Simulation summary

formula; space group; functional; result
TiVAl2; P4/mmm; SevenNet-l3i5 (machine-learned potential); "conventional cell volume 60.75 Å³; number of formula units Z 1; volume per atom 15.19 Å³"
KBaAg2Te4; P4mm; r2SCAN+rVV10; "conventional cell volume 245.5 Å³; number of formula units Z 1"
WPt6Ni; P4/mmm; PBEsol; conventional cell volume (8 atoms) 116.1 Å³
AcPt2Zn4; P42/mnm; r2SCAN; "conventional cell volume 254.9 Å³; number of formula units Z 2"
YScGaN3; P3m1; AM05; "conventional cell volume 70.12 Å³; number of atoms in the cell 6"
18R-tin diselenide; -; rev-vdW-DF2; "conventional cell volume (hexagonal axes) 707.2 Å³; number of atoms in the cell 27"
Al2BAs3; I-4m2; PBEsol; conventional cell volume (Z = 2) 235.8 Å³
YAl4N5; Immm; SevenNet-l3i5+D3(BJ) (machine-learned potential); "conventional cell volume (20 atoms) 191.9 Å³; volume per atom 9.594 Å³"
SrEu; Cmmm; PBEsol+U; "conventional cell volume 191.0 Å³; number of atoms in the cell 4"
Sc4Se3S; Pm-3m; PET-OMAD-S (machine-learned potential); "conventional cell volume (8 atoms) 152.3 Å³; volume per atom 19.03 Å³"
sodium manganate; Fddd; r2SCAN+U; conventional cell volume (56 atoms) 757.1 Å³
BeCu2Cl4; I-42m; r2SCAN; conventional cell volume (Z = 2) 280.8 Å³
Lu3As2S; P-3m1; MACE-MPA-0 (machine-learned potential); "conventional cell volume 131.7 Å³; number of atoms in the cell 6; volume per atom 21.95 Å³"
barium tetrafluoroborate; C2/m; PBE; "conventional cell volume (Z = 2) 296.8 Å³; volume per atom 13.49 Å³"
NaBO2; R-3c; r2SCAN; "conventional cell volume (hexagonal axes) 773.3 Å³; number of formula units Z 18"
Pt2AgAu3; Cmcm; r2SCAN+D4; conventional cell volume (Z = 4) 402.5 Å³
WCoB; Pnma; SevenNet-0 (machine-learned potential); conventional cell volume (Z = 4) 124.0 Å³
MgHfNi2P2; Pmn21; r2SCAN; "conventional cell volume 162.6 Å³; number of atoms in the cell 12"
W2S2TeSe; Imm2; r2SCAN; "conventional cell volume 509.2 Å³; number of formula units Z 4"
HfWO5; P-1; r2SCAN+rVV10; conventional cell volume (14 atoms) 167.7 Å³
TaVRuAl; F-43m; r2SCAN; conventional cell volume (Z = 4) 240.8 Å³
monoclinic chromium(III) chloride; -; optB88-vdW; "conventional cell volume 357.8 Å³; number of formula units Z 4"
PbHgSeTe; Pmm2; PBE; "conventional cell volume 156.1 Å³; number of atoms in the cell 4"
CsCd2Br5; P21/m; r2SCAN+rVV10; conventional cell volume (16 atoms) 519.8 Å³
Dy3CdO2(BH4)2Br4F; Pm; r2SCAN+rVV10; "conventional cell volume 608.2 Å³; number of formula units Z 2"
IrPd2NiSi4; Pm; SevenNet-l3i5 (machine-learned potential); "conventional cell volume 228.5 Å³; number of formula units Z 2"
Cs2PbCl2Br2; I4/mmm; LDA; conventional cell volume (Z = 2) 515.8 Å³
LaAu6Zn6; Immm; r2SCAN; "conventional cell volume 446.7 Å³; number of atoms in the cell 26"
ZrNiGe; P63mc; HSE06; "conventional cell volume 94.47 Å³; number of atoms in the cell 6"
TiWCrC3; P3m1; optB88-vdW; "conventional cell volume 59.19 Å³; number of atoms in the cell 6; volume per atom 9.865 Å³"
Cd6Se5Te; P3m1; PBEsol; "conventional cell volume 349.2 Å³; number of formula units Z 1"
NbW3C4; Fmm2; HSE06; conventional cell volume (Z = 4) 337.1 Å³